First-principles data

compound  space group  functional  remark  magnetic moment per formula unit [μB]
Sr4SnO5  Cm  r2SCAN meta-GGA  -  0.00
ZrNiSi  Pnma  r2SCAN meta-GGA  -  0.00
CsRuWO₆  Imma  r2SCAN meta-GGA  -  0.00
Ba2MnMoO6  Fm-3m  LDA+U  doubtful: the result may owe much to the strain of another method's geometry; other calculations of this phase find no net moment  4.7
NH₄NaLi₂Lu₃Be₂F₁₇  R3  r2SCAN meta-GGA  -  0.00
CaBe(CO₃)₂  C222₁  r2SCAN meta-GGA  -  0.00
NaF2  C2/m  r2SCAN+rVV10  -  0.00
FeS₂I  C2/m  GAM  -  0.00